First-principles data

formula & space group & functional & remark & E_f [eV per atom] & experiment \\
\hline
AlVO4 & I41/a & DFT-r2SCAN & - & -2.67 & - \\
cubic Sn4P3S & Pm-3m, no. 221 & DFT-PBEsol & - & -0.14 & - \\
YRu4P12 & Im-3 & r2SCAN+rVV10 & - & -0.73 & - \\
AlBPN & Pmc21 & PBE+D3(BJ) & doubtful: it includes the strain energy of another functional's geometry & -0.62 & - \\
cubic SrH2 & Fm-3m, no. 225 & MS2 & - & -0.65 & SrH2 (Pnma): formation enthalpy = -180.3 kJ/mol (298 K) \\
ReIr3B2 & I4/mmm & DFT-r2SCAN & - & 0.44 & - \\
orthorhombic Ti2CSi & Pmc2_1, no. 26 & PET-OMat-S (machine-learned potential) & - & -0.48 & - \\
tetragonal UOS & P4/nmm, no. 129 & DFT-r2SCAN & - & -2.80 & - \\